Within r2SCAN+rVV10, rhombohedral LiTaO3(11-20) with a rhombohedral LaCuO2(11-20) overlayer is found to have an ideal work of separation of 1.23 J/m^2, a minimum atom–atom distance between film and substrate of 1.98 angstrom and an interface dipole barrier of -1.81 eV.

Within r2SCAN+rVV10, hexagonal GaN(10-10) with a hexagonal Sr(10-10) overlayer (remark: this method failed a lab check: work of separation) is found to have an ideal work of separation of 1.83 J/m^2.